With DFT (r2SCAN), we obtain for Ba2Rh3PdSb4 (P-4m2) a quadrupole coupling size (Pd) of 60.2 MHz and a highest NQR line (Pd) of 18.1 MHz.

Calculations on CsF12Mo3Rb2 (No. 166) with r²SCAN+U yield a quadrupole coupling size (Rb) of 12.0 MHz, a highest NQR line (Rb) of 6.00 MHz, a field gradient Vzz (Mo) of -12.4 ×10²¹ V/m², a field gradient's asymmetry (Mo) of 0.13, a quadrupole coupling size (Mo) of 6.60 MHz and a highest NQR line (Mo) of 1.97 MHz.

Calculations on La2MgPd (No. 123) with DFT (r2SCAN) yield a quadrupole coupling size (Mg) of 1.88 MHz, a highest NQR line (Mg) of 0.563 MHz, a field gradient Vzz (Pd) of -3.18 ×10²¹ V/m², a field gradient's asymmetry (Pd) of 0.00, a quadrupole coupling size (Pd) of 50.7 MHz and a highest NQR line (Pd) of 15.2 MHz.

With DFT (r2SCAN), we obtain for AuScZnZr (No. 25) a quadrupole coupling size (Zr) of 4.44 MHz and a highest NQR line (Zr) of 1.24 MHz.

With r²SCAN+rVV10, we obtain for La2GaBi (Cmcm) a quadrupole coupling size (Bi) of 1.84 MHz and a highest NQR line (Bi) of 0.296 MHz.

With DFT (r2SCAN), we obtain for CuF5Rb (No. 123) a quadrupole coupling size (Cu) of 33.3 MHz and a highest NQR line (Cu) of 16.7 MHz.

Calculations on CaLa2Ru (P21/m) with DFT (r2SCAN) yield a quadrupole coupling size (Ru) of 102 MHz and a highest NQR line (Ru) of 28.5 MHz.

With DFT (r2SCAN), we obtain for NaNdS2 (No. 166) a quadrupole coupling size (S) of 0.080 MHz and a highest NQR line (S) of 0.040 MHz.